With DFT (r2SCAN), we obtain for Ba3O2(O2) (space group I4/mmm) a crystallographic density D_x of 5.73 g cm⁻³, a formation energy with respect to competing phases of 33 meV/atom and an energy of cohesion of 4.94 eV/atom.
With DFT (PBEsol), we obtain for LaCuSnS3 (space group Pmmn, #59) a crystallographic density D_x of 5.29 g cm⁻³.
Calculations on CuCrHfSe4 (space group Imma, #74) with DFT (r2SCAN) yield a crystallographic density D_x of 6.66 g cm⁻³, a formation energy with respect to competing phases of 5 meV/atom and an energy of cohesion of 4.42 eV/atom.
With DFT (r2SCAN), we obtain for ScZrGaN (space group P6_3mc, #186) a crystallographic density D_x of 5.73 g cm⁻³, a formation energy with respect to competing phases of 124 meV/atom, an energy of cohesion of 5.66 eV/atom and a DOS(E_F) of 0.25 per eV per atom.
With DFT (r2SCAN), we obtain for NaMgNbO4 (space group P3) a crystallographic density D_x of 4.18 g cm⁻³ and an energy of cohesion of 5.70 eV/atom.
Calculations on K6Ni5Mn6O23 (space group P1, #1) with r2SCAN+U yield a crystallographic density D_x of 3.99 g cm⁻³.
Calculations on Gd2Be2O5 (space group C2/c, #15) with DFT (r2SCAN) yield a crystallographic density D_x of 7.26 g cm⁻³, a formation energy with respect to competing phases of 55 meV/atom and an energy of cohesion of 6.65 eV/atom.
Calculations on antifluorite Na2Te (ε_[110] = +1.6%, uniaxial) with DFT (PBEsol) yield a crystallographic density D_x of 3.013 g cm⁻³, a mean nearest-neighbour (NN) spacing of 3.130 Å, a shortest bond length from Te to its first coordination sphere of 3.130 Å, a maximum distance from Te to its first-shell neighbors of 3.158 Å and a mean lateral strain ε_lat of -0.395 %. When unstrained Na2Te (Fm-3m) is measured, the density is 2.9 g/cm³.
Calculations on Na2ZrS3 (space group C2/m, #12) with r2SCAN+rVV10 yield a crystallographic density D_x of 3.12 g cm⁻³ and an energy of cohesion of 4.64 eV/atom.
Calculations on MnRh3Si2 (space group P2_1/m, #11) with DFT (r2SCAN) yield a crystallographic density D_x of 8.50 g cm⁻³, a formation energy with respect to competing phases of 2 meV/atom, an energy of cohesion of 5.60 eV/atom and a DOS(E_F) of 0.44 per eV per atom.
Calculations on KBiCdO4 (space group P2/m) (no spin) with r2SCAN+rVV10 yield a crystallographic density D_x of 6.77 g cm⁻³ and an energy of cohesion of 3.52 eV/atom.
Calculations on Ag3SI (space group R3, #146) with r2SCAN+rVV10 yield a crystallographic density D_x of 6.97 g cm⁻³, a formation energy with respect to competing phases of 21 meV/atom and an energy of cohesion of 2.96 eV/atom. Experimentally, Ag3SI (β, Pm-3m) has a density of 6.86 g/cm³ (single crystal, measured density).
With DFT (PBE), we obtain for orthorhombic PrNiO3 a crystallographic density D_x of 7.18 g cm⁻³, a formation energy with respect to competing phases of -27 meV/atom and a DOS(E_F) of 0.35 per eV per atom.
Calculations on Ba3H2I4 (space group P2_1/m, #11) with r2SCAN+rVV10 yield a crystallographic density D_x of 4.79 g cm⁻³, a formation energy with respect to competing phases of 85 meV/atom and an energy of cohesion of 3.50 eV/atom.
Calculations on Ir4Sn7Sb6 (space group R-3, #148) with DFT (PBE) yield a crystallographic density D_x of 9.06 g cm⁻³, a formation energy with respect to competing phases of 102 meV/atom, an energy of cohesion of 4.14 eV/atom and a DOS(E_F) of 0.58 per eV per atom.
Calculations on LaPdSn (space group Pnma) with DFT (r2SCAN) yield a crystallographic density D_x of 8.20 g cm⁻³, a formation energy with respect to competing phases of 13 meV/atom, an energy of cohesion of 4.74 eV/atom and a DOS(E_F) of 0.80 per eV per atom.